TaNbPd$_4$ [Pmmm, #47]
functional: r2SCAN
G: 78.3 GPa
Young's modulus E: 210 GPa
Poisson's ratio (μ): 0.34
crystal density: 12.4 g/cm³
bulk modulus −V(∂P/∂V): 216 GPa
universal anisotropy index A^U: 1.5

TiWS$_4$ [P2$_1$/m, #11]
functional: r2SCAN+rVV10
magnetic moment per atom: 0.0 μB per atom

Pd$_4$Pt$_5$Cu [P4/mmm, #123]
functional: r2SCAN
G: 63.4 GPa
Young's modulus E: 174 GPa
Poisson's ratio (μ): 0.37
crystal density: 16.5 g/cm³
bulk modulus −V(∂P/∂V): 223 GPa
universal anisotropy index A^U: 0.74

Cu$_2$FeIrO$_4$ [P$\bar{3}$m1, #164]
functional: r2SCAN + SOC
magnetocrystalline anisotropy energy per unit volume: 0.73 MJ/m³
MCA energy: 0.43 meV per magnetic atom

tetragonal I4PdRb2 [P4/mmm]
functional: r2SCAN+rVV10
m$_h$* (ab plane): 0.63 m_e
hole effective mass along c: 5.5 m_e

non-crystalline Hf$_{21.3}$Ba$_{15.1}$La$_{2.3}$O$_{61.2}$
functional: r2SCAN+rVV10
remark: a learned potential made the glass
average Born effective charge of Ba: 2.75 e
average Born effective charge of Hf: 4.53 e
average Born effective charge of La: 4.00 e
average Born effective charge of O: -2.41 e

Mn$_3$CoAsP$_3$ [Pm, #6]
functional: r2SCAN
bulk resistivity times mean free path along the axis where the product is largest: 153 ×10⁻¹⁶ Ω m²

CoZr$_4$N$_5$ [I4/m, #87], (110)-layered antiferromagnetic order
functional: HISS
computed bandgap energy: 0.0 eV

LiVAu6 [Fm-3m]
functional: r2SCAN
K$_0$: 129 GPa

ZnP$_2$S$_6$ [C2/c, #15], cobalt replacing zinc ($\mathrm{Co_{Zn}}$), in the growth limit that most favours this defect
functional: r2SCAN with HSE06 band edges
remark: further charges may be stable
midgap formation energy: 0.26 eV

ZrTi$_2$Sb [Cmcm, #63], start: r²SCAN
functional: G₀W₀@r2SCAN
G0W0 electron lifetime at 2 eV: 4.5 fs
electron inelastic mean free path λ at 2 eV in the G0W0 approximation: 0.9 nm
G0W0 hole lifetime at 2 eV: 3.5 fs
inelastic mean free path (IMFP) of 2 eV holes from G₀W₀: 0.6 nm
electron inelastic mean free path λ at 5 eV in the G0W0 approximation: 0.4 nm

Sr4Te2Br3Cl [Cm]
functional: HSE06+D3(BJ)
G$_{VRH}$: 14.27 GPa
Hill Young's modulus E$_H$: 37.42 GPa
ω$_{max}$(Γ) of the simulation cell: 183.0 1/cm
mixing enthalpy with respect to P$\bar{3}$m1 Sr$_2$TeBr$_2$ and P$\bar{3}$m1 Sr$_2$TeCl$_2$: 3.330 meV/atom
Hill-averaged Poisson ratio: 0.311
longitudinal wave speed c$_L$ in a polycrystal: 3.425 km/s

RbTlEr$_4$Ta$_2$W$_4$O$_{24}$ [P$\bar{1}$, #2]
functional: r2SCAN
atomic volume: 20 Å³ per atom

Ca$_3$Hg$_2$Ga [P4/mmm, #123]
functional: HSE06
lowest zone-centre optic mode frequency (negative when imaginary): 45.85 1/cm

BN/ZnPS$_3$ vdW heterojunction
functional: r2SCAN+rVV10 with HSE06 band edges
remark: this method failed a lab check: barrier for holes
ΔE$_v$ (ZnPS$_3$ relative to BN): -0.0564 eV

Hf2CAs [P63/mmc]
functional: r2SCAN
mean ε2 over 800–2500 nm (interband only, no Drude term): 8.4